{"compound": "HfZrW2V4Ge4", "space_group": "I4mm", "method": "HSE06", "formation energy from the elements [eV/atom]": -0.43}
{"compound": "C6H12N6O8Pt", "space_group": "P21/c", "method": "r2SCAN+rVV10", "number of 2p electrons per nitrogen atom in filled states": 3.8, "band center ε_2p − E_VBM of occupied N states [eV]": -6.29, "number of 1s electrons per hydrogen atom in filled states": 0.4, "band center ε_1s − E_VBM of occupied H states [eV]": -8.71}
{"compound": "(1 1 0) MgTi4Rh5 surface", "space_group": "P4/mmm", "system": "8.8 Å film", "method": "PBEsol", "theoretical electronic band gap [eV]": 0.00}
{"compound": "ZnFe2Cl8", "space_group": "C2/m", "method": "r2SCAN+U+rVV10", "zinc electric field gradient (Vzz) [×10²¹ V/m²]": 2.20, "quadrupole asymmetry parameter for zinc": 0.10, "modulus of the zinc nuclear quadrupole coupling e²Qq/h [MHz]": 6.48, "position of the highest-frequency peak in the zinc NQR spectrum [MHz]": 1.94, "iron electric field gradient (Vzz) [×10²¹ V/m²]": -4.93, "quadrupole asymmetry parameter for iron": 0.81}
{"compound": "BaSrAuGe3", "space_group": "Fmmm", "method": "r²SCAN", "G [GPa]": 37.4, "Young's modulus [GPa]": 91.6, "Poisson coefficient": 0.22, "crystallographic density Dx [g/cc]": 6.67, "bulk modulus (K) [GPa]": 53.9, "universal anisotropy index A^U": 0.42}
{"compound": "BaSr2Eu2Cl10", "space_group": "I4/mmm", "method": "HSE06", "theoretical electronic band gap [eV]": 3.65}
{"compound": "Ta3RhPt2", "space_group": "P4/mmm", "method": "r²SCAN", "formation energy from the elements [eV/atom]": -0.63}
{"compound": "orthorhombic PdSe2", "space_group": "Pbca", "system": "dilute Rh solute", "method": "r2SCAN+rVV10", "remark": "it replaces Pd", "solution energy at the solubility limit [eV]": 0.73, "solute misfit volume [Å³ per solute atom]": -5.0}
{"compound": "ScZrN", "space_group": "P-6m2", "system": "-0.75% biaxial strain in the (11-20) plane", "method": "HSE06", "frequency of the lowest Γ-point optical mode (negative values denote imaginary frequencies) [cm^-1]": 51.71}
{"compound": "RaCuOsO5", "space_group": "C2/c", "method": "r2SCAN+U", "Ra-6d N(EF) per eV per Ra atom": 0.033, "Cu-3d N(EF) per eV per Cu atom": 0.13, "Os-5d N(EF) per eV per Os atom": 0.62, "O-2p N(EF) per eV per O atom": 0.14}
{"compound": "CaAuF4", "space_group": "I4/mcm", "method": "r²SCAN", "conduction-band effective mass [mₑ]": 36.00}
{"compound": "Ti4GeSbN2", "space_group": "P-6m2", "method": "r²SCAN", "nearest-neighbour Ti–N distance [angstrom]": 2.11, "nearest-neighbour Ti–Ge distance [angstrom]": 2.72, "nearest-neighbour Ti–Sb distance [angstrom]": 2.85}